First-principles data

## Zr2Ta2Pt4SiGe3 (Pm), 1 + 1 superlattice
BEEF-vdW results
density of states within about 0.4 eV of the Fermi level: 0.482 states/eV per atom

## Au₂Pd₂SnBi (Cmcm), with the lattice vectors of Au₂Cu₂SnBi
DFT (r2SCAN) results
density of states within about 0.4 eV of the Fermi level: 0.434 states/eV per atom